First-principles data

According to DFT-r2SCAN, LaY4Al [P4/mmm] has a maximum sphere-projected spin moment of 0.10 μ_B.
At the r2SCAN+U level, Mo1 O3 Ra1 [P4/mmm, tetragonal] shows a maximum sphere-projected spin moment of 1.10 μ_B.
At the DFT-r2SCAN level, B4 Pu1 Ru1 [Cmmm, orthorhombic] shows a maximum sphere-projected spin moment of 4.27 μ_B.
At the r2SCAN+U level, Ag1 Cr1 O6 Se2 [Pna21, orthorhombic] shows a maximum sphere-projected spin moment of 2.43 μ_B, an average spin splitting in the highest 1 eV of occupied states of 0.015 eV, a splitting between spin-up and spin-down bands averaged over the bottom 1 eV of empty states of 0.028 eV and an energy of the lowest competing magnetic order relative to the lowest altermagnetic order of 0.2 meV per magnetic atom.